- HgAg2GeTe4 (I-42m, tetragonal): HSE12 volume of the conventional unit cell 514.7 Å³, number of atoms in the cell 16, volume per atom 32.17 Å³
- AgFeSe2O6 (R-3, rhombohedral): r2SCAN+U+rVV10 unit cell volume (hexagonal axes) 386.4 Å³, number of atoms in the cell 30
- TiSiAs2O (Cm, monoclinic): PBE conventional cell volume 179.0 Å³, number of atoms in the cell 10
- MgAu2Ga (Fm-3m): PBEsol unit cell volume 269.2 Å³, number of formula units Z 4, volume per atom 16.83 Å³
- Li8Ag4BiSb3 (P-43m): MACE-MPA-0 (machine-learned potential) unit-cell volume 296.7 Å³, number of atoms in the cell 16
- NbTaZnBa3O9 (P3m1, trigonal): PBEsol volume of the conventional unit cell 203.0 Å³, number of formula units Z 1, volume per atom 13.53 Å³
- CuScOTe (P4/nmm, tetragonal): PET-OMAD-S (machine-learned potential) cell volume (8 atoms) 132.3 Å³
- LiAgSO4 (I-4): PBEsol volume of the unit cell (14 atoms) 192.7 Å³
- CuPb2O2F2 (Fmmm, orthorhombic): PBEsol cell volume (28 atoms) 416.3 Å³
- selenium (C2/m, monoclinic): PET-MAD-S 1.6+D3(BJ) (machine-learned potential) conventional cell volume (16 atoms) 475.7 Å³
- ordered AlZr0.5Ti0.5 (P4mm, tetragonal): HSE06 unit cell volume (4 atoms) 71.41 Å³, volume per atom 17.85 Å³
- stannite silver zinc tin sulfide: B3LYP unit cell volume 391.4 Å³, number of atoms in the cell 16